r2SCAN gives AgSiP (R3m, rhombohedral) a wavenumber of the most intense infrared band of 473 cm-1, an absolute infrared intensity of the most intense band of 250 km/mol, a total infrared intensity of 324 km/mol and a max. polar LO freq. of 531 cm-1.

HSE06 with spin–orbit coupling gives electrons as charge carriers in Rb2LiVO4 (Cmc2_1, orthorhombic) (remark: The electrons are so heavy that they may hop rather than move in bands, which the calculation assumes) a thermopower at 300 K for a doping level of 1e+18 cm⁻³ of -741 μV/K, a thermopower at 300 K for a doping level of 1e+19 cm⁻³ of -543 μV/K, a thermopower at 300 K for a doping level of 1e+20 cm⁻³ of -346 μV/K and a thermopower at 300 K for a doping level of 1e+21 cm⁻³ of -158 μV/K.